Computed values

Crystal	Space group	System	Functional	Remark	net spin moment [Bohr magnetons per atom]
Mn2PdSc3	P4/mmm	-	PBEsol	-	0.55
La7Sr	Immm	-	r²SCAN	-	0.00
Cs4Ga12HgP4Sb6	I-42m	-	r²SCAN	-	0.00
C2MgN2Zr3	R-3m	-	r²SCAN	-	0.00
MnS6V2	C2/m	-	r²SCAN+D3(BJ)	-	0.56
zirconium nitride fluoride (ZrNF)	P21/c	-	HSE06	-	0.00
AlB2-type uranium diboride	-	-	LAK	-	0.50
Y2VO5	P212121	-	r²SCAN+U	-	0.12
AsBePSn	Cc	-	HSE06	-	0.00
Fe7O16V3	P1	-	r²SCAN+U	the magnetic order is undecided	0.27
Y3NiAlS7	P63	-	r²SCAN	-	0.00
O15P4Ta2	P21	-	r²SCAN	-	0.00
AuFeRh	P4/nmm	-	LDA (VWN)	-	0.93
Ti4AlGe7	I-4m2	-	r²SCAN	-	0.00
ordered CrSeI0.5Cl0.5	Pmm2	-	r²SCAN+rVV10	-	1.00
MnRu2Li	R-3m	at 12 GPa	TASK	-	0.00
Fe2Se6Sr	P-31m	-	LDA	-	0.19
As3Ga3HgSe2Zn	P1	-	r²SCAN	-	0.00
ordered Sc0.5Al0.5N	Pmc21	-	r²SCAN+rVV10	-	0.00
Cs2F6LiMo	Fm-3m	-	r²SCAN+U	-	0.00
SrLaFeSnO6	Pc	-	vdW-DF-cx	not the ground state	0.50
CaO10V4	Pmm2	spins ferromagnetic	vdW-DF2	-	0.13
BiCa24Co5O36	P-3	-	r²SCAN+U	the magnetic order is undecided	0.00
americium oxychloride (AmOCl)	P4/nmm	+2.25% uniaxial strain along [110]	mBEEF	-	2.00
Mo3ReSi8	C2/m	-	r²SCAN	-	0.00
CSi7	P-43m	-	r²SCAN	-	0.00
As2Cu2Zn	R-3m	-	r²SCAN+rVV10	-	0.00
CoPd9Zn2	P4/mmm	-	r²SCAN	-	0.00
Fe6VW	Amm2	-	OFR2	-	0.43
CrGa3Ru4	I4/mmm	-	PBEsol	the magnetic order is undecided	0.12
ordered BeTe0.5S0.5	I-42d	-	HSE06+D3	-	0.00
SiTe4	P-4	-	r²SCAN+rVV10	-	0.00